Formula; Symmetry; Functional; E_form [eV per atom]
MgCoRuGe; F-43m; r²SCAN; -0.11
Mo2O4(SO4); P21, #4; r2SCAN+U; -1.78